Simulation summary

formula  space group  case  method  remark  result  expt.
Ni2NbGa  #194  -  r2SCAN  -  formation energy relative to the convex hull 0.0 meV per atom; energy of cohesion 5.04 eV per atom; density of states at the Fermi energy 0.59 per eV per atom; bare Sommerfeld coefficient 5.56 mJ/(mol K²); D_calc 8.70 g/cm^3  Ni2NbGa (Heusler, Fm-3m): Sommerfeld coefficient 6.48 mJ/(mol K²)
PdCuGa4  #140  -  r2SCAN  -  formation energy relative to the convex hull 66 meV per atom; energy of cohesion 3.44 eV per atom; density of states at the Fermi energy 0.36 per eV per atom; bare Sommerfeld coefficient 5.10 mJ/(mol K²); D_calc 7.84 g/cm^3  -
La6PtTe5  #12  -  r2SCAN+rVV10  -  formation energy relative to the convex hull 0.0 meV per atom; energy of cohesion 5.41 eV per atom; density of states at the Fermi energy 0.47 per eV per atom; bare Sommerfeld coefficient 13.3 mJ/(mol K²); D_calc 6.98 g/cm^3; E_form (SOC) -1.738 eV per atom  -
Ni3RhPt3  #148  -  r2SCAN  -  formation energy relative to the convex hull 53 meV per atom; energy of cohesion 5.27 eV per atom; density of states at the Fermi energy 0.94 per eV per atom; bare Sommerfeld coefficient 15.54 mJ/(mol K²); D_calc 15.4 g/cm^3; E_form (SOC) -0.055 eV per atom  -
FeCo3  #74  -  r2SCAN  -  formation energy relative to the convex hull 3 meV per atom; energy of cohesion 4.82 eV per atom; density of states at the Fermi energy 0.66 per eV per atom; bare Sommerfeld coefficient 6.20 mJ/(mol K²); D_calc 8.64 g/cm^3  -
ScTiCu4Al2  #141  -  r2SCAN  -  formation energy relative to the convex hull 0.0 meV per atom; energy of cohesion 4.33 eV per atom; density of states at the Fermi energy 0.27 per eV per atom; bare Sommerfeld coefficient 5.20 mJ/(mol K²); D_calc 5.96 g/cm^3  -
YNi2In  R-3m  -  PBEsol+DMFT  -  Sommerfeld coefficient 7.740 mJ/(mol K²)  -
TiW2S2Se4  P3m1  -  PBEsol+DMFT  -  Sommerfeld coefficient 3.762 mJ/(mol K²)  -
Ag3Sn with 3 of 6 Sn atoms replaced by Bi  -  -  r2SCAN  -  relative volume of formation -6.31 %; formation energy relative to the pure elements 0.0336 eV/atom; energy above the convex hull of competing phases 0.040 eV/atom  -
VF5  #19  -  r2SCAN+rVV10  -  molar heat capacity at constant volume at 50 K 27.0 J/(mol K); molar heat capacity at constant volume at 100 K 58.2 J/(mol K); molar heat capacity at constant volume at 200 K 96.0 J/(mol K); molar heat capacity at constant volume at 298 K 115.8 J/(mol K); molar heat capacity at constant volume at 600 K 138.6 J/(mol K); molar heat capacity at constant volume at 1000 K 145.2 J/(mol K)  -
Mg5ZrPd4  P4/mmm  -  r2SCAN  -  formation energy relative to the convex hull 46 meV per atom; energy of cohesion 3.62 eV per atom; density of states at the Fermi energy 0.41 per eV per atom; bare Sommerfeld coefficient 9.8 mJ/(mol K²); D_calc 6.22 g/cm^3  -
Sr5InAl2  #140  -  r2SCAN  -  formation energy relative to the convex hull 23 meV per atom; energy of cohesion 2.60 eV per atom; density of states at the Fermi energy 0.60 per eV per atom; bare Sommerfeld coefficient 11.20 mJ/(mol K²); D_calc 3.28 g/cm^3  -
Cu5TeS4  P-3m1  -  PET-MAD, harmonic, at constant volume, on a structure that the potential relaxed and DFT didn't  -  harmonic heat capacity at 298 K by a learned potential 230 J/(mol K)  -
CuNi9O10  #2  -  r2SCAN+U  -  phonon entropy Sph(50 K) 10 J/(mol K); phonon entropy Sph(100 K) 70 J/(mol K); phonon entropy Sph(200 K) 236 J/(mol K); phonon entropy Sph(298 K) 382 J/(mol K); phonon entropy Sph(600 K) 694 J/(mol K); phonon entropy Sph(1000 K) 940 J/(mol K)  -
Zr3Mo  Immm  -  PBEsol+DMFT  -  Sommerfeld coefficient 9.844 mJ/(mol K²)  -
a-B74H18N8 (density 2.446 g/cm³)  -  -  r2SCAN+rVV10  a learned potential made the glass; the glass is under strong stress  phonon contribution to the entropy at room temperature 0.692 k_B per atom; energy of zero-point motion 163 meV per atom  -
CrGeAsO  #26  -  r2SCAN  -  formation energy relative to the convex hull 536 meV per atom; energy of cohesion 3.84 eV per atom; density of states at the Fermi energy 0.34 per eV per atom; bare Sommerfeld coefficient 3.16 mJ/(mol K²); D_calc 5.38 g/cm^3  -
Ag3Sb4Te8  C2/m  -  r2SCAN+rVV10  -  formation energy relative to the convex hull 45 meV per atom; energy of cohesion 2.78 eV per atom; density of states at the Fermi energy 0.45 per eV per atom; bare Sommerfeld coefficient 15.8 mJ/(mol K²); D_calc 6.97 g/cm^3; E_form (SOC) -0.062 eV per atom  -
ZrMoSi6  #123  lattice fixed to that of ZrMoAl6  PBEsol+DMFT  -  Sommerfeld coefficient 18.816 mJ/(mol K²)  -
WMoCr  I4mm  -  r2SCAN  -  formation energy relative to the convex hull 156 meV per atom; energy of cohesion 5.54 eV per atom; density of states at the Fermi energy 0.51 per eV per atom; bare Sommerfeld coefficient 3.63 mJ/(mol K²); D_calc 12.73 g/cm^3; E_form (SOC) 0.158 eV per atom  -
kagome Fe3Sn2  #166  -  r2SCAN  -  phonon entropy Sph(50 K) 17.5 J/(mol K); phonon entropy Sph(100 K) 58.5 J/(mol K); phonon entropy Sph(200 K) 127.0 J/(mol K); phonon entropy Sph(298 K) 172.5 J/(mol K); phonon entropy Sph(600 K) 257.5 J/(mol K); phonon entropy Sph(1000 K) 320.5 J/(mol K)  -
K5Np2F12  #12  -  r2SCAN  -  formation energy relative to the convex hull 43 meV per atom; energy of cohesion 4.74 eV per atom; density of states at the Fermi energy 0.49 per eV per atom; bare Sommerfeld coefficient 21.8 mJ/(mol K²); D_calc 4.17 g/cm^3; E_form (SOC) -3.495 eV per atom  -
CaMgCo2Ge2  #164  -  r2SCAN  -  formation energy relative to the convex hull 81 meV per atom; energy of cohesion 3.81 eV per atom; density of states at the Fermi energy 0.47 per eV per atom; bare Sommerfeld coefficient 6.72 mJ/(mol K²); D_calc 5.29 g/cm^3  -
rutile MnF2  #136  -  r2SCAN+U  -  molar heat capacity at constant volume at 50 K 13.5 J/(mol K); molar heat capacity at constant volume at 100 K 34.5 J/(mol K); molar heat capacity at constant volume at 200 K 57.6 J/(mol K); molar heat capacity at constant volume at 298 K 65.7 J/(mol K); molar heat capacity at constant volume at 600 K 72.3 J/(mol K); molar heat capacity at constant volume at 1000 K 73.8 J/(mol K)  heat capacity 67.8 J/(mol K) (rutile, 298 K)
amorphous Si64H27N9 at 2.388 g/cm³  -  -  r2SCAN+rVV10  a learned potential made the glass  phonon contribution to the entropy at room temperature 1.82 k_B per atom; energy of zero-point motion 110 meV per atom  -
Ru5Si3  #55  -  r2SCAN  -  formation energy relative to the convex hull 38 meV per atom; energy of cohesion 6.14 eV per atom; density of states at the Fermi energy 0.66 per eV per atom; bare Sommerfeld coefficient 12.48 mJ/(mol K²); D_calc 9.52 g/cm^3  -
SrCa2MgAu4  #166  -  r2SCAN  -  formation energy relative to the convex hull 69 meV per atom; energy of cohesion 3.39 eV per atom; density of states at the Fermi energy 0.59 per eV per atom; bare Sommerfeld coefficient 11.20 mJ/(mol K²); D_calc 8.62 g/cm^3; E_form (SOC) -0.723 eV per atom  -
ZrMnGe  -  (001)-oriented film, about 14 Å thick, orientation given in the ordered crystal's axes, with tantalum in place of the outermost zirconium  PBEsol+DMFT  -  Sommerfeld coefficient 9.429 mJ/(mol K²)  -
Fe3Al2Si  #164  -  r2SCAN  -  formation energy relative to the convex hull 66 meV per atom; energy of cohesion 4.51 eV per atom; density of states at the Fermi energy 0.46 per eV per atom; bare Sommerfeld coefficient 6.54 mJ/(mol K²); D_calc 6.17 g/cm^3  -
PdNiIn4  #123  lattice fixed to that of PdAuIn4  PBEsol+DMFT  -  Sommerfeld coefficient 7.764 mJ/(mol K²)  -
La8Co2N  #12  -  r2SCAN  -  formation energy relative to the convex hull 78 meV per atom; energy of cohesion 4.40 eV per atom; density of states at the Fermi energy 0.87 per eV per atom; bare Sommerfeld coefficient 22.4 mJ/(mol K²); D_calc 6.35 g/cm^3  -
Mn2Pd3Cu2  #12  -  r2SCAN  -  formation energy relative to the convex hull 48 meV per atom; energy of cohesion 4.11 eV per atom; density of states at the Fermi energy 0.38 per eV per atom; bare Sommerfeld coefficient 6.30 mJ/(mol K²); D_calc 9.48 g/cm^3  -